DFT results

Task: estimate the Hartree-Fock result for Ge_Si in BeSiSb₂ (I4̄2d) (x_Ge = 25%).
Answer: theoretical largest spacing between adjacent energy levels near the Fermi level 5.560 eV and theoretical ε(lowest unoccupied) − ε(highest occupied) 5.560 eV

Task: estimate the r²SCAN result for ordered In₀.₅Ga₀.₂₅Al₀.₂₅Sb₀.₂₅As₀.₅P₀.₂₅ (Cm).
Answer: me* 0.05 m_e

Q: What does TM give for the (112̄0) surface plane of TaWN (P3m1) (film 6.1 angstroms in thickness) (remark: doubtful: it includes the strain energy of another functional's geometry)?
A: The surface energy γ is 2.60 J/m².

Task: estimate the r²SCAN result for Na3Ag3HgCl8 (R-3m).
Answer: distance to the convex hull 11 meV atom⁻¹, cohesive energy per atom 2.76 eV/atom, density 4.18 g/cm3 and SOC-corrected formation energy -1.240 eV/atom

Task: estimate the r²SCAN result for Sc₆NbTe₂ (P6̄2m).
Answer: Sc 3d partial density of states at the Fermi level per eV per Sc atom 1.05, Nb 4d partial density of states at the Fermi level per eV per Nb atom 0.50, Te 5s partial density of states at the Fermi level per eV per Te atom 0.011 and Te 5p partial density of states at the Fermi level per eV per Te atom 0.054

Task: estimate the MS2 result for ScRhAl5 (P4/mmm).
Answer: formation energy from the elements -0.60 eV/atom

Task: estimate the r²SCAN result for BiInHf₂O₈ (P2).
Answer: theoretical minimum direct energy gap 1.91 eV

Task: estimate the HSE result for Ca₂GeS₄ (P2₁/m) (+2.4% axial strain in the [001] direction).
Answer: average volume per atom 23.4 Å³/atom

Task: estimate the r2SCAN+rVV10 result for In₃SnSe₆ (P2₁/m) (remark: elastically unstable).
Answer: 11 component of the elastic stiffness tensor in Voigt notation 51.3 GPa, 12 component of the elastic stiffness tensor in Voigt notation 19.3 GPa, 13 component of the elastic stiffness tensor in Voigt notation 15.8 GPa, 22 component of the elastic stiffness tensor in Voigt notation 109 GPa, 23 component of the elastic stiffness tensor in Voigt notation 21.6 GPa and 33 component of the elastic stiffness tensor in Voigt notation 40.3 GPa

Task: estimate the HSE06 + spin-orbit coupling result for K₂PdP₂ (Cmcm).
Answer: relaxation-time-normalized electrical conductivity of the undoped crystal at 900 K 0.00050 ×10¹⁸ per Ω m s

Task: estimate the r²SCAN result for NiCu₃Au₄ (Pmmm).
Answer: minimum copper–gold bond distance d_min 2.65 angstrom and minimum nickel–gold bond distance d_min 2.66 angstrom

Task: estimate the r²SCAN result for interstitial Ar in Ni5Ge2 (P63cm) (remark: with one Ni atom pushed out of its site).
Answer: volume change on inserting one Ar atom 23.5 Å³

Q: What does r2SCAN+rVV10 give for wurtzite GaSb (P63mc)?
A: The n-type DOS effective mass is 0.19 m_e, the conduction band effective density of states Nc at 300 K is 2.1e+18 per cm³, the energy difference between the first and second conduction bands is 0.09 eV, the effective mass (holes) is 0.40 m_e, the hole DOS mass mdh is 0.64 m_e and the effective DOS Nv (T = 300 K) is 1.3e+19 per cm³.
When GaSb (F-43m) is measured, the hole mass is 0.06 m_e (smallest effective mass).

Q: What does r2SCAN+rVV10 with HSE06 band edges give for F on Te's site in AgIn2SbTe2 (Cmc21)?
A: The charge-state transition level (−/0) referenced to the VBM is 0.07 eV and the charge-state transition level (−/0) under the CBM is 0.40 eV.

Task: estimate the PBEsol+SOC result for ordered Ta₀.₅Nb₀.₅MnNi₂ (P4/mmm) ((1,1) superlattice).
Answer: theoretical band gap Eg 0.00 eV

Q: What does r²SCAN give for the (011̄2) surface plane of PdGeF₆ (R3̄) (terminated by F over 2 F, from the bulk band edges)?
A: The surface ionization energy is 9.01 eV.

Task: estimate the r²SCAN result for CoPd₃ (Pm3̄m).
Answer: electric field gradient (EFG) Vzz at cobalt nuclei 0.00 ×10²¹ V/m², electric field gradient (EFG) Vzz at palladium nuclei -2.18 ×10²¹ V/m², ηQ(Pd) 0.00, Pd quadrupolar coupling magnitude 34.8 MHz and highest-frequency Pd NQR line 10.4 MHz

Task: estimate the GGA-PBEsol result for Zr₂Au₃ (P4/nmm).
Answer: elastic stiffness constant C33 263.9 GPa, elastic stiffness constant C44 71.23 GPa and VRH Poisson's ratio 0.338

Q: What does r²SCAN give for Sr₂ZnTaO₆ (C2/m)?
A: The DOS at EF is 0.34 per eV per atom.

Q: What does PBE0 give for the B_Al–Li_Al center in wurtzite AlN (P6₃mc)?
A: The pairing energy for B_Al⁰ + Li_Al⁰ → (B_Al-Li_Al)⁰ (energy cost of separating the pair) is 0.52 eV, the pairing energy for B_Al⁰ + Li_Al⁻ → (B_Al-Li_Al)⁻ (energy cost of separating the pair) is 0.46 eV and the pairing energy for B_Al⁰ + Li_Al²⁻ → (B_Al-Li_Al)²⁻ (energy cost of separating the pair) is 0.18 eV.

Task: estimate the r²SCAN result for SrFeN₃ (Cmcm).
Answer: ΔE to next VB (same spin) 1.24 eV

Q: What does r2SCAN+rVV10 shifted to the HSE06 gap give for Li2Pb2NpO6 (P-3)?
A: The refractive index for 589 nm light polarised normal to the c axis is 2.21 and the index of refraction along c at a wavelength of 589 nm is 2.20.

Q: What does r²SCAN give for Li₃Cu₂O₄ (C2/m)?
A: The logarithmic derivative of the magnetic moment with respect to volume is 0.07 and the bulk modulus −V(∂P/∂V) is 44.4 GPa.

Q: What does r²SCAN give for S substituting for Se in Cu2PSe4 (I-42m) (1 in 20)?
A: The a is 5.655 angstrom, the c lattice constant is 9.780 angstrom, the mean dopant-site bond length (CN = 3) is 2.200 angstrom and the volumetric strain based on volume per atom is -0.758 %.

Q: What does r2SCAN + spin-orbit coupling give for holes in the valence band of BaSrPdO₃ (C2/m) (remark: The undoped crystal's own electrons and holes change the coefficient by 10 μV/K or more up to 10¹⁹ per cm³ at 600 K and up to 10²⁰ at 900 K, and the second set's often at heavier doping and lower temperature too. Those values, of which some even have their sign reversed, hang on the gap, and on giving electrons and holes the same relaxation time. r2SCAN usually makes a gap too narrow. HSE06 gives these bands a gap of 2.01 eV)?
A: The Seebeck coefficient α for a doping density of 1e+18/cm³ at 300 K is 675 uV/K, the Seebeck coefficient α for a doping density of 1e+19/cm³ at 300 K is 477 uV/K, the Seebeck coefficient α for a doping density of 1e+20/cm³ at 300 K is 281 uV/K and the Seebeck coefficient α for a doping density of 1e+21/cm³ at 300 K is 118 uV/K.

Task: estimate the GGA-PBEsol result for LaZnPb (P6₃mc) (remark: without LO-TO splitting).
Answer: maximum zone-center phonon frequency (no LO-TO splitting) 165 cm-1

Q: What does GGA-PBEsol give for Ta₆FeAlGa (P6̄) ([0001] axis strained by +1%, remaining dimensions unchanged)?
A: The electronic DOS in a window of about ±0.2 eV centered on the Fermi energy is 0.604 states/eV per atom, the E_strain is 1.284 meV atom⁻¹ and the axial stress under uniaxial loading (tensile positive) is 2.555 GPa.

Q: What does r²SCAN give for LuCo₆Ge₆ (P6/mmm)?
A: The lightness in the CIE L*a*b* color space is 73, the a* coordinate in CIELAB color space is 0.00, the CIELAB b* is -2 and the colour coordinate C* (CIELAB) is 2.

Q: What does r²SCAN give for KLiCrSe3 (P21/m)?
A: The magnetisation μ0M is 0.20 T and the spin polarisation at the Fermi level is 38 %.

Task: estimate the GGA-PBEsol result for the (100) surface plane of Co₃Pt₃Ni₂ (Immm) (film 7.3 angstroms in thickness).
Answer: electronic DOS in a window of about ±0.2 eV centered on the Fermi energy 1.311 states/eV per atom, spin polarization around the Fermi energy -68.39 % and largest local magnetic moment (spin contribution) 1.993 μB

Task: estimate the r2SCAN+rVV10 result for CrSbTe₄ (C2/m).
Answer: largest sphere-integrated spin magnetisation 3.07 μB

Q: What does r²SCAN give for the 119Sn Mössbauer parameters of Ca₂Pd₅Sn (I4mm)?
A: The isomer shift at Sn nuclei (CaSnO₃ or SnO₂ standard) is 1.56 mm/s, the quadrupole splitting (QS) at the Sn site is -0.55 mm/s, the electric field gradient (EFG) Vzz at tin nuclei is 6.61 ×10²¹ V/m² and the ηQ(Sn) is 0.00.